DFT results

SrZn₄Ge₂ [Cmmm, #65] | r²SCAN | net moment per formula unit 0.00 μB
BaAg₂GaS₄ [I4̄2m, #121] | r²SCAN+rVV10 | total magnetic moment 0.00 μB/formula unit
Fe3Pd4 [C2/m] | r²SCAN | total spin moment per formula unit 10.58 μB
Co₃In [P4/nmm, #129] | r²SCAN (remark: the magnetic order is undecided) | total spin moment 5.39 μB/formula unit
CrFeSi₂ [Fm3̄m, #225] | LDA (remark: another spin order may be lower) | net moment 1.02 μB/formula unit
KEuPSe₄ [P2₁/m, #11] | r²SCAN | magnetic moment 7.0 μB per formula unit
C₄H₁₂Br₄FeP [F4̄3m, #216] | LDA+U (remark: other calculations of this phase find no net moment) | net magnetisation 5.00 μB per formula unit
CrNi₆As [P4/mmm, #123] | r²SCAN (remark: doubtful; another spin order may be lower) | net magnetic moment 5.75 μB per formula unit
Ho3Pt2Al4 [P-6] | PBEsol (remark: 4f moments left out) | net magnetisation 0.00 μB per formula unit
La₆NiPt₂ [P2₁/c, #14] | r²SCAN | net magnetic moment 0.64 μB/formula unit
Ag₂WSe₄ [I4̄2m, #121] | r²SCAN+rVV10 | magnetic moment 0.00 μB/formula unit
AgTaO₃ [C2/c, #15] | r²SCAN | total magnetic moment 0.00 μB per formula unit
ZrTi₂Nb [Pbcm, #57] | r²SCAN (remark: the magnetic order is undecided) | total magnetic moment 0.00 μB/formula unit
trirutile CoTa₂O₆ | r²SCAN+rVV10 (remark: in its own antiferromagnetic order) | total spin moment 0.00 μB/formula unit
EuI3O9 [P21/c] | TASK | magnetic moment 6.00 μB/formula unit
VOCl [Pmmn, #59] | revPBE (remark: it relaxed far from the starting structure) | total spin moment per formula unit 2.00 μB
MgPdCd₂ [P4/mmm, #123] | PBEsol | magnetic moment 0.00 μB per formula unit
Lu₆PtBi₂ [P6̄2m, #189] | r²SCAN | total magnetic moment per formula unit 3.64 μB
Y₂Fe₃CoGe₄ [P4̄m2, #115] | r²SCAN | total spin moment 9.62 μB per formula unit
LaNbO₄ [P2₁/c, #14] | r²SCAN | magnetic moment per formula unit 0.00 μB
Cs₃Fe₄(PO₄)₄ [P1, #1] | r²SCAN (remark: the magnetic order is undecided) | magnetic moment per formula unit 17.00 μB
Sr₅W₃O₁₄ [Aea2, #41] | r²SCAN | net magnetisation 0.00 μB per formula unit
Pt₃PdCo₄ [P4mm, #99] | PBEsol (remark: another spin order may be lower) | total magnetic moment 8.56 μB/formula unit
Fe₂Pt₃Zn [P4/mmm, #123] | r²SCAN | total spin moment 7.31 μB/formula unit
Hg₄TeS₃ [Pmn2₁, #31] | r²SCAN | total magnetic moment 0.00 μB/formula unit
Nb₂SnVS₈ [Pmm2, #25] | LDA (remark: doubtful; another spin order may be lower) | total spin moment per formula unit 1.04 μB
Nb₄Al₄Si₂C₉ [P3̄m1, #164] | r²SCAN | total magnetic moment 0.00 μB per formula unit
NaCaAs₃O₉ [P1̄, #2] | r²SCAN+rVV10 | total magnetic moment per formula unit 0.00 μB
Bi₂I₃Cl₃ [F222, #22] | r²SCAN+rVV10 | magnetic moment per formula unit 0.00 μB
Y2Hf2N3 [C2/m] | PBEsol | magnetic moment 0.00 μB per formula unit
Fe₂Pt₂Co₃ [I4/mmm, #139] | PBE (remark: another spin order may be lower) | total magnetic moment per formula unit 11.32 μB
InMnO₃ [P6₃/mmc, #194] | LDA (remark: not the ground state) | magnetic moment 3.88 μB/formula unit